Computed values

## LiCaRuGa3 (space group R3m, No. 160)
PET-OMat-S (machine-learned potential) results
highest phonon frequency at q = 0 for the cell used in the calculation: 338.0 1/cm
alloy formation enthalpy from the R-3m parent compounds Ca2RuGa3 and Li2RuGa3: -10.96 meV/atom

## C16H14OS (space group Pc, No. 7)
r2SCAN+rVV10 shifted to the HSE06 gap results
refractive index in the long-wavelength limit: 1.84
electronic dielectric constant: 3.39
refractive index at a wavelength of 589 nm: 1.90
optical anisotropy Δn in the long-wavelength limit: 0.340
589 nm birefringence: 0.391
V-number: 19

## Rb3SrIn3I8 (space group R-3m)
r2SCAN+rVV10 results
occupied I 5p band center relative to the valence band maximum: -1.78 eV

## hematite (Fe2O3)
HSE06 results
calculated direct gap Eg^dir: 3.45 eV
experiment: smallest direct gap = 2.58 eV (corundum, photoelectrochemical spectral response)